compound  space group  case  method  remark  result  experiment
rocksalt barium monosulfide  Fm-3m  geometry optimized at the r²SCAN+rVV10 level  B3LYP  -  calculated minimum vertical gap between the valence and conduction bands 3.70 eV  smallest direct gap = 3.94 eV (NaCl type, single crystal, 2 K, direct gap at X point)
BaMn₂F₆ (barium manganese fluoride)  P-31m  120° magnetic spiral  HSE06  -  calculated band gap 4.81 eV  -
orthorhombic BaBr2  Pnma  -  PBEsol  -  formation energy from the elements -2.25 eV/atom  formation enthalpy = -755 kJ/mol, or -2.61 eV/atom (298 K)
marcasite-type nickel diselenide  Pnnm  -  r²SCAN  -  average spin moment per Ni atom including induced moments 1.5 μ_B  -
NiPd₂Pt₃ intermetallic  C2/c  -  r²SCAN  -  magnitude of the Pd quadrupole coupling constant 23.6 MHz; highest pure quadrupole resonance frequency of palladium 6.40 MHz  -
Li4CaBi2  R-3m  -  r²SCAN  -  distance to the convex hull 9 meV per atom; cohesive energy of the solid 2.62 eV/atom; mass density 4.97 g/cc; SOC-corrected formation energy -0.742 eV/atom  -
NH₄NbO(C₂O₄)₂·4H₂O  P2₁/m  -  r2SCAN+rVV10  -  ΔE(VB1–VB2) 0.00 eV  -
C₁₄H₂₆CdN₂O₁₂  P-1  conduction electrons  HSE06 with spin–orbit coupling  The electrons are so heavy that they may hop rather than move in bands, which the calculation assumes  Seebeck coefficient α for a doping density of 1e+18/cm³ at 600 K -722 uV/K; Seebeck coefficient α for a doping density of 1e+19/cm³ at 600 K -523 uV/K; Seebeck coefficient α for a doping density of 1e+20/cm³ at 600 K -323 uV/K; Seebeck coefficient α for a doping density of 1e+21/cm³ at 600 K -109 uV/K  -